Calculated properties

orthorhombic Al3Cu5 (space group Cmmm, #65) was studied in r2SCAN, where its bulk modulus K equals 144 GPa. ZrPdGeSi (space group Pmn21) was studied in PBEsol, where its bulk modulus K equals 131 GPa. tetragonal Zn6PdRh (space group P4/mmm, #123) was studied in r2SCAN, where its bulk modulus K equals 140 GPa. triclinic NbBi3O7 (space group P-1, #2) was studied in r2SCAN, where its bulk modulus K equals 84 GPa. Within r2SCAN, K2U3O8(IO3)4 (space group P-1) is found to have a bulk modulus K of 26 GPa. Within r2SCAN, tetragonal In8PdMg2 (space group P4/mmm, #123) is found to have a bulk modulus K of 52 GPa. Within r2SCAN, Pt3ZnB (space group Cmcm) is found to have a bulk modulus K of 194 GPa. Within SevenNet-l3i5 (machine-learned potential), cubic Os4Mo4V5Ta3 (space group P-43m, #215) is found to have a bulk modulus K of 224 GPa.